With HSE06, we obtain for Ba2CuAgGe6 [Amm2] a unit cell volume of 443.0 Å³, a number of atoms in the cell of 20 and a volume per atom of 22.15 Å³. With MACE-MPA-0 (machine-learned potential), we obtain for AuInSb [P4/nmm] a cell volume of 155.6 Å³ and a number of formula units Z of 2. Calculations on CaCuCN [P4/nmm] with SCAN yield a volume of the unit cell (8 atoms) of 92.06 Å³. With r²SCAN+rVV10, we obtain for Rh5NiIn6 [P2/m] a unit cell volume of 193.0 Å³ and a number of formula units Z of 1. Calculations on Lu3GaN [Pm-3m] with rev-vdW-DF2 yield a volume of the conventional unit cell (Z = 1) of 95.93 Å³ and a volume per atom of 19.19 Å³. Calculations on Mg(NH3)2Cl2 [Imma] with r²SCAN+rVV10 yield a conventional cell volume (44 atoms) of 484.0 Å³ and a volume per atom of 11.00 Å³. With LDA, we obtain for Cu3SSe2 [P4/nmm] a volume of the conventional unit cell of 201.9 Å³, a number of atoms in the cell of 12 and a volume per atom of 16.82 Å³. Calculations on La4CS2 [Cmmm] with HSE03 yield a volume of the unit cell of 388.1 Å³ and a number of formula units Z of 2. Calculations on clinopyroxene NaScGe2O6 with MACE-MPA-0 (machine-learned potential) yield a unit-cell volume of 521.6 Å³, a number of formula units Z of 4 and a volume per atom of 13.04 Å³. With PBE+D3(BJ), we obtain for W3TiSe6Te2 [Pmm2] a conventional cell volume (12 atoms) of 255.2 Å³. Calculations on A15 V3Au [Pm-3n] with PET-OMat-S (machine-learned potential) yield a unit-cell volume (8 atoms) of 115.7 Å³. Calculations on NiCu3Al4 [P4/mmm] with PET-OMat-S (machine-learned potential) yield a conventional cell volume (8 atoms) of 103.0 Å³.